Simulation summary

- Bi12TiO20 (I23): r2SCAN+D3 bulk modulus B0 66 GPa
- tetragonal Cr3MnGa2 (P4mm): HSE03 average DOS within approximately ±0.2 eV of the Fermi level 0.524 states/eV per atom, Voigt–Reuss–Hill shear modulus 126.4 GPa, isotropic Young's modulus in the Voigt–Reuss–Hill (VRH) scheme 316.8 GPa, elastic stiffness constant C11 392.2 GPa, elastic stiffness constant C12 126.5 GPa, elastic stiffness constant C13 149.9 GPa